B2Hf2Ru5Si [P4/mbm] was studied in r2SCAN, where its conventional cell volume (Z = 2) equals 258.2 Å³.
Within r2SCAN, B1 TeZn is found to have a conventional cell volume of 188.0 Å³ and a number of formula units Z of 4.
Ag3Ni [P4/mmm] was studied in PET-OMat-S (machine-learned potential), where its conventional cell volume (4 atoms) equals 63.65 Å³.
GeLi2MgTe4 [I-4] was studied in r2SCAN+rVV10, where its unit cell volume equals 494.4 Å³ and its number of formula units Z equals 2.
Within r2SCAN+rVV10, AlO6SbSi [P312] is found to have a unit-cell volume of 81.45 Å³, a number of formula units Z of 1 and a volume per atom of 9.050 Å³.
In5P3As2 [R3m] was studied in GFN1-xTB (tight binding), where its unit cell volume (hexagonal axes) equals 813.4 Å³ and its number of formula units Z equals 3.
AsMgP [C222] was studied in r2SCAN+rVV10, where its cell volume V equals 540.2 Å³, its number of formula units Z equals 8 and its volume per atom equals 22.51 Å³.
Within r2SCAN, Co3ZnB [Pm-3m] is found to have a cell volume V of 55.20 Å³ and a number of formula units Z of 1.
ThRhSi3 [I4mm] was studied in r2SCAN, where its volume of the conventional unit cell (10 atoms) equals 175.5 Å³.
Within PBE, HgIrY2 [Fm-3m] is found to have a conventional cell volume (Z = 4) of 362.9 Å³.
Within PET-OMat-S (machine-learned potential), InMgZn [F-43m] is found to have a volume of the unit cell (Z = 4) of 269.0 Å³.
Within r2SCAN, Ti2Ru2CoCuAl2 [I-4] is found to have a unit cell volume of 426.7 Å³, a number of formula units Z of 4 and a volume per atom of 13.33 Å³.
Within r2SCAN, Ba2S2Te2Zr [I4/mmm] is found to have a unit cell volume (14 atoms) of 446.9 Å³.
Within r2SCAN+rVV10+SOC, O2Y [P-1] is found to have a conventional cell volume of 119.6 Å³, a number of atoms in the cell of 9 and a volume per atom of 13.28 Å³.
Ga2(HPO3)3·4H2O [P21] was studied in r2SCAN, where its unit cell volume (Z = 2) equals 583.5 Å³ and its volume per atom equals 10.06 Å³.
Within r2SCAN+rVV10, AgAuLu2Te4 [P21] is found to have a cell volume V of 466.1 Å³ and a number of atoms in the cell of 16.
Ge2IrLa2 [C2/m] was studied in r2SCAN, where its volume of the conventional unit cell (Z = 4) equals 486.4 Å³.
ZrBeSi [P-6m2] was studied in r2SCAN, where its unit cell volume equals 43.65 Å³, its number of atoms in the cell equals 3 and its volume per atom equals 14.55 Å³.
Within PBEsol, CoCu2Sn4 [C2/m] is found to have a unit cell volume (Z = 2) of 256.4 Å³.
Au2MoPd2 [P-3m1] was studied in r2SCAN, where its unit cell volume (Z = 1) equals 80.52 Å³.
Within r2SCAN, TlPd3Se5 [P31m] is found to have a unit cell volume (9 atoms) of 194.5 Å³.
Within PBEsol, CdS3Zn2 [Cc] is found to have a unit-cell volume (24 atoms) of 500.9 Å³.
Al4CaZn [F-43m] was studied in LDA, where its unit-cell volume (Z = 4) equals 446.9 Å³ and its volume per atom equals 18.62 Å³.
Within HSE06, Ca3O5Si [I4/mcm] is found to have a cell volume (Z = 4) of 442.5 Å³ and a volume per atom of 12.29 Å³.
Within MS-B86bl, Ni2Sb2Sr [P-3m1] is found to have a volume of the conventional unit cell (5 atoms) of 118.0 Å³.
Pb4TeS3 [Pm-3m] was studied in PBE, where its cell volume equals 237.4 Å³, its number of atoms in the cell equals 8 and its volume per atom equals 29.67 Å³.
Within HSE06, N2NaV [Fd-3m] is found to have a cell volume V of 537.9 Å³ and a number of formula units Z of 8.
HfVI6 [P-31m] was studied in r2SCAN+rVV10, where its unit cell volume equals 298.1 Å³, its number of formula units Z equals 1 and its volume per atom equals 37.26 Å³.
Hf2B [R-3m] was studied in r2SCAN, where its volume of the unit cell (hexagonal axes) equals 159.6 Å³ and its number of atoms in the cell equals 9.
PSbZr2 [P63/mmc] was studied in r2SCAN, where its unit-cell volume equals 170.4 Å³, its number of atoms in the cell equals 8 and its volume per atom equals 21.30 Å³.
Ca4MgS2Te3 [Imm2] was studied in PBEsol, where its cell volume (20 atoms) equals 535.5 Å³.
CaGa2 [P63/mmc] was studied in r2SCAN+SOC, where its cell volume V equals 125.9 Å³, its number of atoms in the cell equals 6 and its volume per atom equals 20.99 Å³.